DFT results

Q: What does PBEsol+DMFT give for GaNi5P (P4/mmm, No. 123) (-1.6% biaxial strain in the (100) plane)?
A: The electronic heat capacity coefficient is 3.325 mJ/(mol K²).